Simulation summary

## orthorhombic ScPtP (space group Pnma, #62)
HSE06 with spin–orbit coupling results
intrinsic σ/τ at 300 K: 25 ×10¹⁸ per Ω m s
intrinsic σ/τ at 600 K: 27 ×10¹⁸ per Ω m s
intrinsic σ/τ at 900 K: 31 ×10¹⁸ per Ω m s